First-principles data

Crystal; Symmetry; Case; Method; Result
LiDyO2; No. 62; temperature: 300 K; r²SCAN; "lattice thermal conductivity 6.1 W/(m K); isotopically pure lattice thermal conductivity 6.2 W/(m K); lattice thermal conductivity in 100 nm grains 3.8 W/(m K); lattice thermal diffusivity 2.3 mm²/s; isochoric heat capacity 2.64 MJ/(m³ K); heat capacity weighted anharmonic linewidth percent of frequency 3.8"
AgH3C5O3S; No. 2; temperature: 300 K; r²SCAN; lattice thermal conductivity (c) 1.2 W/(m K)